Simulation summary

Task: estimate the r2SCAN+rVV10 result for monoclinic Ba2NSbZn (P21/m, no. 11) (at 600 K).
Answer: wavenumber below which vibrational modes carry 50% of the heat current 39 cm-1 and wavenumber below which vibrational modes carry 90% of the heat current 89 cm-1

Task: estimate the HSE06 result for the (101) face of chromatite (CaCrO4) (terminated by Ca over 2 O, from the bulk band edges).
Answer: VBM depth below vacuum 6.87 eV

Q: What does r2SCAN give for orthorhombic Al2B2Ru3 (Cmmm, no. 65)?
A: The ε″ (interband, 3 eV) is 11 and the ε″ (interband, 5 eV) is 7.4.

Q: What does r2SCAN give for triclinic CuMgO7P2 (P-1, no. 2) (at 600 K)?
A: The median mean free path (MFP) of heat-conducting phonons is 12 nm, the median group speed of heat-conducting phonon modes is 3.5 km/s and the κ-weighted median phonon relaxation time is 2.6 ps.